Computed values

We ran SevenNet-0 (machine-learned potential) on MnWO4 (P2/c) and found that its volume of the unit cell (Z = 2) is 146.5 Å³ and its volume per atom is 12.21 Å³.